First-principles data

Crystal & Symmetry & Theory & Result \\
\hline
La2Ag4Zn3In & P-4m2 & r²SCAN & imaginary dielectric function ε$_{2}$ (interband only) at 3 eV 7.4; imaginary dielectric function ε$_{2}$ (interband only) at 5 eV 5.4 \\
monoclinic Sr$_{2}$Al$_{2}$Ge$_{3}$ & C2/m, no. 12 & r²SCAN & imaginary dielectric function ε$_{2}$ (interband only) at 0.5 eV 15; imaginary dielectric function ε$_{2}$ (interband only) at 0.75 eV 7.6; imaginary dielectric function ε$_{2}$ (interband only) at 1 eV 7.6; imaginary dielectric function ε$_{2}$ (interband only) at 1.25 eV 5.5; imaginary dielectric function ε$_{2}$ (interband only) at 1.5 eV 7.7; imaginary dielectric function ε$_{2}$ (interband only) at 2 eV 11 \\
tetragonal Fe$_{2}$MnAl & P4/mmm, no. 123 & r²SCAN & imaginary dielectric function ε$_{2}$ (interband only) at 0.5 eV 43; imaginary dielectric function ε$_{2}$ (interband only) at 0.75 eV 43; imaginary dielectric function ε$_{2}$ (interband only) at 1 eV 51; imaginary dielectric function ε$_{2}$ (interband only) at 1.25 eV 44; imaginary dielectric function ε$_{2}$ (interband only) at 1.5 eV 31; imaginary dielectric function ε$_{2}$ (interband only) at 2 eV 23 \\
triclinic Pd$_{2}$RhSe$_{4}$ & P-1, no. 2 & r²SCAN & imaginary dielectric function ε$_{2}$ (interband only) at 3 eV 11; imaginary dielectric function ε$_{2}$ (interband only) at 5 eV 4.8 \\
monoclinic La$_{3}$Mg$_{7}$Ge$_{4}$ & C2/m, no. 12 & r²SCAN & imaginary dielectric function ε$_{2}$ (interband only) at 0.5 eV 46; imaginary dielectric function ε$_{2}$ (interband only) at 0.75 eV 28; imaginary dielectric function ε$_{2}$ (interband only) at 1 eV 33; imaginary dielectric function ε$_{2}$ (interband only) at 1.25 eV 26; imaginary dielectric function ε$_{2}$ (interband only) at 1.5 eV 25; imaginary dielectric function ε$_{2}$ (interband only) at 2 eV 22 \\
orthorhombic BaRuIn$_{4}$ & Pmma, no. 51 & r²SCAN & imaginary dielectric function ε$_{2}$ (interband only) at 3 eV 13; imaginary dielectric function ε$_{2}$ (interband only) at 5 eV 7.2 \\
monoclinic Ag$_{2}$Zn & C2/c, no. 15 & r²SCAN & imaginary dielectric function ε$_{2}$ (interband only) at 0.5 eV 42; imaginary dielectric function ε$_{2}$ (interband only) at 0.75 eV 47; imaginary dielectric function ε$_{2}$ (interband only) at 1 eV 41; imaginary dielectric function ε$_{2}$ (interband only) at 1.25 eV 27; imaginary dielectric function ε$_{2}$ (interband only) at 1.5 eV 18; imaginary dielectric function ε$_{2}$ (interband only) at 2 eV 5.6 \\
Co4NiPt & Pmmm & r²SCAN & imaginary dielectric function ε$_{2}$ (interband only) at 3 eV 15; imaginary dielectric function ε$_{2}$ (interband only) at 5 eV 5.0 \\
tetragonal Mg$_{8}$Zn & I4/mmm, no. 139 & r²SCAN & imaginary dielectric function ε$_{2}$ (interband only) at 0.5 eV 133; imaginary dielectric function ε$_{2}$ (interband only) at 0.75 eV 78; imaginary dielectric function ε$_{2}$ (interband only) at 1 eV 49; imaginary dielectric function ε$_{2}$ (interband only) at 1.25 eV 38; imaginary dielectric function ε$_{2}$ (interband only) at 1.5 eV 21; imaginary dielectric function ε$_{2}$ (interband only) at 2 eV 8.0 \\
orthorhombic LuAl & Pbcm, no. 57 & r²SCAN & imaginary dielectric function ε$_{2}$ (interband only) at 0.5 eV 73; imaginary dielectric function ε$_{2}$ (interband only) at 0.75 eV 50; imaginary dielectric function ε$_{2}$ (interband only) at 1 eV 43; imaginary dielectric function ε$_{2}$ (interband only) at 1.25 eV 32; imaginary dielectric function ε$_{2}$ (interband only) at 1.5 eV 30; imaginary dielectric function ε$_{2}$ (interband only) at 2 eV 20 \\
orthorhombic AmPt & Cmcm, no. 63 & r²SCAN & imaginary dielectric function ε$_{2}$ (interband only) at 0.5 eV 46; imaginary dielectric function ε$_{2}$ (interband only) at 0.75 eV 30; imaginary dielectric function ε$_{2}$ (interband only) at 1 eV 25; imaginary dielectric function ε$_{2}$ (interband only) at 1.25 eV 23; imaginary dielectric function ε$_{2}$ (interband only) at 1.5 eV 21; imaginary dielectric function ε$_{2}$ (interband only) at 2 eV 17 \\
cubic Tb$_{4}$RhIn & F-43m, no. 216 & r²SCAN & imaginary dielectric function ε$_{2}$ (interband only) at 0.5 eV 78; imaginary dielectric function ε$_{2}$ (interband only) at 0.75 eV 51; imaginary dielectric function ε$_{2}$ (interband only) at 1 eV 41; imaginary dielectric function ε$_{2}$ (interband only) at 1.25 eV 34; imaginary dielectric function ε$_{2}$ (interband only) at 1.5 eV 21; imaginary dielectric function ε$_{2}$ (interband only) at 2 eV 16 \\